ThIrSi (P63/mmc)
functional: r2SCAN
net moment: 0.00 μB/formula unit

Sr₄LaAsSe₄ (#87)
functional: r²SCAN+rVV10
net moment: 0.00 μB/formula unit

ErOsGa₃ (#221)
functional: r2SCAN
remark: 4f moments left out
net moment: 0.00 μB/formula unit

PrScPt4 (F-43m)
functional: r2SCAN
remark: 4f moments left out
net moment: 0.00 μB/formula unit

Co₇Al (#225)
functional: SCAN
net moment: 11.03 μB/formula unit

Tc₅Si₃ (#140)
functional: r2SCAN
net moment: 0.00 μB/formula unit

ThTe₂Br₂ (#2)
functional: r²SCAN+D4
net moment: 0.00 μB/formula unit

roaldite (tetrairon mononitride)
functional: LDA
net moment: 10.15 μB/formula unit

CsLiHgS₂ (#119)
functional: r²SCAN+rVV10
net moment: 0.00 μB/formula unit

FeCoTlAs₂ (#129)
functional: r2SCAN
net moment: 0.00 μB/formula unit

KCeF4 (I41/amd)
functional: r²SCAN+U
remark: the magnetic order is undecided
net moment: 1.00 μB/formula unit

orthorhombic copper(II) sulphide (#63)
functional: r²SCAN+rVV10
net moment: 0.00 μB/formula unit

Pa₃Rh₃Sb₄ (#44)
functional: r2SCAN
net moment: 0.00 μB/formula unit

Na₂BiO₂Cl (#13)
functional: HSE06+D3
net moment: 0.00 μB/formula unit

SiBr2F2 (C2/c)
functional: r²SCAN+rVV10
net moment: 0.00 μB/formula unit

AgO₂ (#205)
functional: PBE
net moment: 0.00 μB/formula unit

β-triniobium octabromide
functional: vdW-DF2
remark: in its own antiferromagnetic order
net moment: 0.00 μB/formula unit

LiMn₂O₂F₃ (#63)
functional: PBE+U
net moment: 0.00 μB/formula unit

BeI₂Cl₄ (#81)
functional: rev-vdW-DF2
net moment: 0.00 μB/formula unit

K2NbCl4F2 (C2/m)
functional: r²SCAN+rVV10
net moment: 0.00 μB/formula unit

FeBiO₄ (#65)
functional: PBEsol+U+SOC
remark: other calculations of this phase find no net moment
net moment: 5.00 μB/formula unit

CaFeRuO₄ (#62)
functional: r²SCAN+U
net moment: 0.00 μB/formula unit

Ba₃NiP₂O₉ (#194)
functional: PBE+U
remark: another spin order may be lower
net moment: 2.00 μB/formula unit

PtNiCo₂ (#99)
functional: WC
remark: another spin order may be lower
net moment: 4.51 μB/formula unit

CaZnAl (#187)
functional: r2SCAN
net moment: 0.00 μB/formula unit

Zr₆InPb (#225)
functional: r2SCAN
net moment: 0.00 μB/formula unit

Cd₂AsSe₄F (#4)
functional: r²SCAN+rVV10
net moment: 0.00 μB/formula unit

LaCoRhPt3 (Imma)
functional: r²SCAN+rVV10
remark: not the ground state
net moment: 2.76 μB/formula unit

RbGd₂Si₄ (#46)
functional: PBE+U
remark: another spin order may be lower
net moment: 14.80 μB/formula unit

manganese tetraboride (MnB₄) (#14)
functional: PBE0
remark: in its own antiferromagnetic order
net moment: 0.00 μB/formula unit

RuTl₃H₆ (#166)
functional: r2SCAN
remark: the magnetic order is undecided
net moment: 1.0 μB/formula unit

Li₂ZnAl (#216)
functional: r2SCAN
net moment: 0.00 μB/formula unit